Computed values

formula  symmetry  system  theory  remark  result
Al4AsSb3  Pmm2  -  PET-OMat-S (machine-learned potential)  -  softest optical mode frequency at q = 0 (negative if unstable) 59.36 cm⁻¹; directionally averaged lattice thermal conductivity κ_L at 300 K 27.61 W m⁻¹ K⁻¹; average lattice thermal conductivity of the isotopically pure crystal at 300 K 28.09 W m⁻¹ K⁻¹
SrInO6I  P312  -  GAM  -  softest optical mode frequency at q = 0 (negative if unstable) 104.8 cm⁻¹; average high-frequency dielectric constant 3.341; n_avg (long-wavelength limit, mean over directions) 1.828; birefringence Δn (n_e − n_o) -0.158
Au2AgZn  P4/mmm  -  BLYP  doubtful: the pseudopotential, basis or grid may have caused an error  softest optical mode frequency at q = 0 (negative if unstable) 64.21 cm⁻¹
Cd2GeS4  No. 82  with the lattice vectors of Cd2GeSe4  DFT (r2SCAN)  -  softest optical mode frequency at q = 0 (negative if unstable) 62.91 cm⁻¹
Ca2SnO4  Pbam  -3% biaxial strain in the (001) plane  DFT-PBEsol  -  softest optical mode frequency at q = 0 (negative if unstable) 109.9 cm⁻¹
MnCo  No. 51  (001) in-plane biaxial strain of -0.5%  hybrid DFT (HSE06)  -  softest optical mode frequency at q = 0 (negative if unstable) 162.6 cm⁻¹
Al5PBi2Sb2  No. 160  -  MACE-MPA-0 (machine-learned potential)  -  softest optical mode frequency at q = 0 (negative if unstable) 29.69 cm⁻¹
SnPtS3Se  No. 8  under uniaxial strain of +2% in the [001] direction  rVV10  -  softest optical mode frequency at q = 0 (negative if unstable) 84.68 cm⁻¹
AgCuCdSiTe4  No. 82  -  DFT (r2SCAN)  -  softest optical mode frequency at q = 0 (negative if unstable) 34.84 cm⁻¹
VGeAs  No. 107  -  DFT (LDA)  -  softest optical mode frequency at q = 0 (negative if unstable) 169.1 cm⁻¹
Ti3S5Se  No. 8  with the lattice vectors of Ge3S5Se  rVV10  -  softest optical mode frequency at q = 0 (negative if unstable) 25.59 cm⁻¹
NbCo2Pt  No. 225  -  SevenNet-0 (machine-learned potential)  -  softest optical mode frequency at q = 0 (negative if unstable) 63.81 cm⁻¹
TaZrCrRu  No. 99  -  hybrid DFT (HSE06)  -  softest optical mode frequency at q = 0 (negative if unstable) 123.0 cm⁻¹
FeNi3Al4  No. 123  under biaxial strain of +2.4% in the (100) plane, other dimensions fixed  DFT-PBEsol  -  softest optical mode frequency at q = 0 (negative if unstable) 113.2 cm⁻¹
SrCoO6Cl  No. 149  -  PET-OMat-S (machine-learned potential)  -  softest optical mode frequency at q = 0 (negative if unstable) 108.0 cm⁻¹
SrSnO3  Cmcm  -  DFT (r2SCAN)  -  softest optical mode frequency at q = 0 (negative if unstable) 93.47 cm⁻¹; average high-frequency dielectric constant 3.938; n_avg (long-wavelength limit, mean over directions) 1.984
Hg4S2SeTe  No. 121  -  PET-MAD-S 1.6 (machine-learned potential)  -  softest optical mode frequency at q = 0 (negative if unstable) 25.80 cm⁻¹
LiSeS7  Cm  -  r2SCAN+D3(BJ)  -  softest optical mode frequency at q = 0 (negative if unstable) -71.01 cm⁻¹
Pb2SnS2Te  No. 164  pressurized to 2 GPa  DFT (r2SCAN)  -  softest optical mode frequency at q = 0 (negative if unstable) -36.95 cm⁻¹
In2Sc3N5  No. 12  -  PET-MAD-S 1.6 (machine-learned potential)  -  softest optical mode frequency at q = 0 (negative if unstable) 133.4 cm⁻¹
LaSeCl  No. 59  -  SevenNet-l3i5+D3(BJ) (machine-learned potential)  doubtful: it relaxed to a cell whose proportions differ from the given one's by over 8%  softest optical mode frequency at q = 0 (negative if unstable) 53.24 cm⁻¹
sulphur dioxide  No. 4  pressurized to 6 GPa  rVV10  -  softest optical mode frequency at q = 0 (negative if unstable) 87.74 cm⁻¹
Cu3Zn2Al  Cmmm  -  DFT (r2SCAN)  -  softest optical mode frequency at q = 0 (negative if unstable) 40.70 cm⁻¹
NaGaAs  No. 12  [001]–[010] shear strain: +3.38%  PBEsol+D3  -  softest optical mode frequency at q = 0 (negative if unstable) 73.41 cm⁻¹